Within r2SCAN+U+rVV10, gamma-FeO(OH) (Cmc21) is found to have an effective mass of electrons of 3.40 m0.
Within mBEEF, C3H6N10O3 (P1, No. 1) (at 4 GPa) (remark: doubtful) is found to have an effective mass of electrons of 4.89 m0.